First-principles data

hybrid DFT (HSE06) predicts that rhombohedral AlLuGa2S6 (#146) has a unit cell volume (hexagonal axes, 30 atoms) of 585.2 Å³ and a volume per atom of 19.51 Å³. r²SCAN+rVV10 predicts that tetragonal lead oxalate (#136) has a unit cell volume of 198.8 Å³, a number of formula units Z of 2 and a volume per atom of 14.20 Å³. SevenNet-0+D3(BJ) (machine-learned potential) gives cubic HgRbLiTe (#216) a unit cell volume (Z = 4) of 501.1 Å³. DFT (LDA) predicts that CaMgCu (I4mm) has a unit cell volume (6 atoms) of 124.1 Å³.